According to r2SCAN+U, Mn3MoO6 (R-3) has a net magnetization of 0.50 μ_B/atom.
According to r2SCAN+rVV10, La3InS6 (lanthanum indium sulfide) (Cmc21) has an electron effective mass m_n* (density of states) of 3.5 m_0, a N_c at 300 K of 1.6e+20 cm^-3, an energy separation to the next conduction band of 0.00 eV, an effective mass of holes of 1.9 m_0, a hole DOS mass m_dh of 3.8 m_0 and a N_v at 300 K of 1.8e+20 cm^-3.
According to HSE06, NiCu3Ag2 intermetallic (P-3m1) (under uniaxial strain of +2% in the [0001] direction) has a lowest zone-centre optic mode frequency (negative when imaginary) of 40.55 cm^-1.
At the RPA+ on r2SCAN's orbitals level, Zn interstitial migration in orthorhombic yttrium(III) fluoride (neutral charge state) (remark: this method missed its lab check) shows an E_mig for diffusion along [0 1 0] of 0.38 eV.
At the r2SCAN level, LaNi2Sn2 intermetallic (P4/nmm) shows a Drude plasma frequency of 4.31 eV, a √⟨v_F²⟩ of 4.82 ×10⁵ m/s, an electrical resistivity times electron MFP of 13.4 ×10⁻¹⁶ Ω m², a lowest free-carrier plasma energy of 3.74 eV, a largest principal plasma frequency of 4.57 eV and a ρ × λ (best axis) of 11.7 ×10⁻¹⁶ Ω m².
According to r2SCAN, BaPtAl3 intermetallic (I4mm) has a mean atomic volume of 22.2 A^3/atom.
According to r2SCAN+rVV10 with HSE06 band edges, interstitial Se in MgCdSe2 (R3m) (in the growth that favours it most) has a formation energy in the +2 charge state with the Fermi level at the valence band maximum of 1.17 eV, a formation energy in the +1 charge state with the Fermi level at the valence band maximum of 1.27 eV, a formation energy in the 0 charge state with the Fermi level at the valence band maximum of 1.46 eV, a formation energy in the -1 charge state with the Fermi level at the valence band maximum of 4.51 eV and a formation energy in the -2 charge state with the Fermi level at the valence band maximum of 6.53 eV.
At the r2SCAN level, TbCo4B (terbium cobalt boride) (P6/mmm) shows an incompressibility of 167 GPa.
According to r2SCAN+rVV10, pentaniobium trisilicide (Nb5Si3) (I4/mcm) has a heat of formation of -0.75 eV atom⁻¹. Measurements on it find a formation enthalpy of -485.3 kJ/mol (298 K).
According to r2SCAN+rVV10, CsYbS2 (R-3m) has a net magnetization of 0.00 μ_B/atom.
According to r2SCAN, Nb6FePd intermetallic (I4/mmm) has a number of 4d electrons per niobium atom in filled states of 4.2, a Nb 4d-band center vs. E_F (occupied states) of -2.00 eV, a number of 3d electrons per iron atom in filled states of 6.7, a Fe 3d-band center vs. E_F (occupied states) of -2.43 eV, a number of 4d electrons per palladium atom in filled states of 9.1 and a Pd 4d-band center vs. E_F (occupied states) of -4.06 eV.
At the r2SCAN level, Ni5GaBi intermetallic (P4/mmm) shows a worst-axis ρ_0λ of 20.0 ×10⁻¹⁶ Ω m².